r²SCAN run on Ca2PdGa7 [P-4m2] finished: volume of the unit cell = 193.0 Å³, number of atoms in the cell = 10
HSE06 run on ZrTi2ZnIn2 [I4/mmm] finished: volume of the conventional unit cell = 450.0 Å³, number of formula units Z = 4, volume per atom = 18.75 Å³
LDA run on MnI2 [P-3m1] (remark: not the ground state) finished: unit-cell volume (Z = 1) = 93.27 Å³
r²SCAN run on GaAl2N2As [P21] finished: cell volume (Z = 2) = 165.5 Å³
optB86b-vdW run on L12 Pt3Ag [Pm-3m] finished: unit-cell volume = 62.68 Å³, number of atoms in the cell = 4
r2SCAN+rVV10 run on TaNi2Te2 [Pnma] finished: unit cell volume = 395.4 Å³, number of formula units Z = 4
r²SCAN run on MgTi2Pt3 [P4/mmm] finished: unit cell volume = 92.24 Å³, number of formula units Z = 1, volume per atom = 15.37 Å³
GGA-PBEsol run on MoPt2-type VPt2 finished: unit cell volume = 84.98 Å³, number of formula units Z = 2
SCAN run on Zr2NbRh [P4/mmm] finished: unit cell volume = 74.85 Å³, number of formula units Z = 1, volume per atom = 18.71 Å³
r2SCAN+rVV10 run on CuMnSb2Se5 [Cmc21] finished: unit cell volume (36 atoms) = 858.6 Å³
r²SCAN run on HgFe(SCN)4 [I-4] finished: unit-cell volume (28 atoms) = 566.4 Å³
MEAM (force field) run on Mn2Fe3Co3 [Pmm2] finished: unit-cell volume = 93.21 Å³, number of atoms in the cell = 8